First-principles data

Cd4SnS6 (space group Cc) | PET-OMat-S+D3(BJ) (machine-learned potential) | cell volume (Z = 4): 1073 Å³ | volume per atom: 24.39 Å³
TaNbTe8 (space group P422) | PET-OMat-S (machine-learned potential) | cell volume: 300.3 Å³ | number of atoms in the cell: 10 | volume per atom: 30.03 Å³